DFT results

[r²SCAN] Zr5Ge3 on SiGe(001): interface energy = 0.75 J/m²
[GGA-PBEsol] ZrAuGa in C2/m: bulk modulus K = 143 GPa
[HSE06+SOC] Lu3BiO3 in C2/m: S (undoped, 300 K) = 754 μV K⁻¹, S (undoped, 600 K) = 425 μV K⁻¹, S (undoped, 900 K) = 316 μV K⁻¹
[r²SCAN+rVV10] BaNiSi in P4/nmm: optical reflectivity R at 450 nm = 37 %, optical reflectivity R at 550 nm = 44 %, optical reflectivity R at 633 nm = 44 %, optical reflectivity R at 650 nm = 46 %
[a model fitted to full electron-phonon transport (PBEsol, on bands fitted to HSE06's)] BaZrN2 in P4/nmm: n-type PF_max (averaged over directions, model fitted to full electron-phonon matrix elements) = 6.9 μW/(cm K²)
[r²SCAN+SOC] LaTiGe3 in P63/mmc, positive charge carriers (holes) (remark: The undoped crystal's own electrons and holes change the coefficient by 10 μV/K or more up to 10²¹ per cm³ at 300 K, up to 10²¹ at 600 K and up to 10²¹ at 900 K, and the second set's often at heavier doping and lower temperature too. Those values, of which some even have their sign reversed, hang on the overlap, and on giving electrons and holes the same relaxation time. HSE06 gives these bands no gap): Seebeck coefficient α for a doping density of 1e+18/cm³ at 600 K = -11 μV K⁻¹, Seebeck coefficient α for a doping density of 1e+19/cm³ at 600 K = -11 μV K⁻¹, Seebeck coefficient α for a doping density of 1e+20/cm³ at 600 K = -10 μV K⁻¹, Seebeck coefficient α for a doping density of 1e+21/cm³ at 600 K = -4 μV K⁻¹
[mTASK] ordered Cs0.5Na0.5Br in P4/nmm, at the lattice parameters of CsAgBr2: hole eff. mass (directional harmonic avg.) = 1.265 mₑ
[GGA-PBEsol] Ti8Ru3Cu5 in P4mm: ΔH_f = -0.17 eV/atom
[r²SCAN] Mg2InGa4 in I4/mmm: ΔH_f = -0.12 eV/atom
[r²SCAN+U] SrPu(PO4)2 in C2/m: average volume per atom = 14.2 A^3/atom
[Boltzmann equation in r²SCAN+rVV10, with W's mass set to 96] HfW2O8 in C2/m, temperature: 300, mass of: W, mass: 96.0: r2SCAN Boltzmann-transport lattice thermal conductivity κ_lat at room temperature, averaged over x, y and z, with the mass of one element artificially changed = 3.66 W m⁻¹ K⁻¹, lattice thermal conductivity along the most conductive direction at room temperature (BTE, r2SCAN, atomic mass of one element changed) = 4.65 W m⁻¹ K⁻¹, minimum over directions of the lattice thermal conductivity κ_l at room temperature from r2SCAN Boltzmann transport with mass substitution on one element = 2.01 W m⁻¹ K⁻¹, κ_lat anisotropy ratio (max/min) at room temperature from the r2SCAN phonon BTE with mass substitution on a single element = 2.31, κ_lat (avg., isotopically pure, 300 K, r2SCAN-BTE, mass of one element modified) = 3.66 W m⁻¹ K⁻¹, r²SCAN BTE mode-averaged phonon linewidth normalized by frequency at room temperature with mass substitution on one element = 3.46 %
[a learned potential] amorphous Ge22S78: ρ = 2.265 g/cm^3, atomic number density ρ_0 = 33.281 atoms/nm³, mean coordination number (MCN) = 2.445
[r²SCAN] TlNbF6 in Fm-3m: pressure derivative of the band gap = -509 meV/GPa, calculated volume deformation potential of the band gap a_V = 7.59 eV, calculated hydrostatic deformation potential of the lowest direct gap (dE/d ln V) = 7.59 eV, bulk modulus −V(∂P/∂V) = 14.9 GPa
[r²SCAN+U] SrFeTeO6 in C2: average volume per atom = 13.7 A^3/atom
[r²SCAN+SOC] C4H18Cl6Hg3N2O2S2 in P-1, positive charge carriers (holes) (remark: The holes are so heavy that they may hop rather than move in bands, which the calculation assumes): Seebeck coefficient α for a doping density of 1e+18/cm³ at room temperature = 708 μV K⁻¹, Seebeck coefficient α for a doping density of 1e+19/cm³ at room temperature = 510 μV K⁻¹, Seebeck coefficient α for a doping density of 1e+20/cm³ at room temperature = 312 μV K⁻¹, Seebeck coefficient α for a doping density of 1e+21/cm³ at room temperature = 110 μV K⁻¹
[r²SCAN+rVV10] Pt2SnO6 in C2/m, for T = 300 K: median speed of heat-carrying phonons along the lowest-κ direction = 1.2 km/s, median relaxation time τ of the heat carriers in the most thermally resistive direction = 54 ps
[r²SCAN] Ba6AgAu in R-3: average volume per atom = 54.9 A^3/atom
[r²SCAN+rVV10] SrMgIn2I6 in R3: ΔE_hull = 77 meV atom⁻¹, cohesive energy per atom = 2.86 eV/atom, mass density = 4.42 g/cm^3, energy of formation including the spin-orbit interaction = -1.063 eV/atom
[r²SCAN+rVV10] C6H18N4O4 in P21/c: elastic constant C46 = -2.6 GPa
[r²SCAN] MgIrBi in F-43m: average Bader volume per Mg atom = 6.4 Å^3, average Bader volume per Ir atom = 31.4 Å^3, average Bader volume per Bi atom = 27.6 Å^3
[r²SCAN] Pd2P2O7 in C2/m: average Bader volume per Pd atom = 18.2 Å^3, average Bader volume per P atom = 2.8 Å^3, average Bader volume per O atom = 13.9 Å^3
[r²SCAN with HSE06 band edges] Er5Ga3/Ge(100) interface (remark: this method failed its lab check; 4f levels left out): E_c − E_F at the interface = 0.18 eV, E_F − E_v at the interface = 0.47 eV
[r²SCAN] CaAu2InAl in P4/nmm: ω_p = 5.37 eV, v_F,rms = 7.88 ×10⁵ m/s, ρ·λ = 14.1 ×10⁻¹⁶ Ω m², ħω_p,min = 3.44 eV, largest principal plasma frequency = 6.11 eV, ρλ along the most favorable axis = 11.0 ×10⁻¹⁶ Ω m²
[r²SCAN] HfNi4P2 in P42/mnm: thermal expansion coefficient along the a axis at room temperature = 11.0 ×10⁻⁶ K⁻¹, linear thermal expansion coefficient α_b at room temperature = 11.0 ×10⁻⁶ K⁻¹, α_c(300 K) = 10.1 ×10⁻⁶ K⁻¹